Computed values

V6IrGa intermetallic (Amm2) | r2SCAN | energy above hull 85 meV/atom | cohesive energy 5.08 eV/atom | states at Fermi level 0.37 per eV per atom | unenhanced Sommerfeld coefficient 6.96 mJ/(mol K²) | density 8.82 g/cm³ | formation energy with spin-orbit coupling -0.339 eV/atom
WNi2 intermetallic (Immm), (110) slab, 4.2-Å-thick slab | PBEsol+DMFT | electronic heat capacity coefficient γ 7.575 mJ/(mol K²)
MnPt2Sn4 intermetallic (R-3m) | r2SCAN | energy above hull 3 meV/atom | cohesive energy 4.37 eV/atom | states at Fermi level 0.23 per eV per atom | unenhanced Sommerfeld coefficient 3.85 mJ/(mol K²) | density 10.09 g/cm³ | formation energy with spin-orbit coupling -0.406 eV/atom
Pt3V2S4Se6 (P3m1), under biaxial strain of -0.75% in the (0001) plane | PBEsol+DMFT | electronic heat capacity coefficient γ 100.88 mJ/(mol K²)